First-principles data

CoIr3Sb4Te4 [R3] / PET-OMat-S (machine-learned potential) / cell volume V (hexagonal axes): 798.0 Å³ / number of atoms in the cell: 36
Fe2Co3Ni2 [I4mm] / DFT-PBE / unit cell volume (Z = 2): 156.0 Å³ / volume per atom: 11.15 Å³
Pb2ZrSnO6 [P4/mmm] / DFT (LDA) / volume of the unit cell: 135.7 Å³ / number of formula units Z: 1
Ta2NiAl3 [P63/mmc] / EAM (force field) (remark: doubtful: it relaxed to a cell whose proportions differ from the given one's by over 8%) / unit cell volume (Z = 2): 191.4 Å³ / volume per atom: 15.95 Å³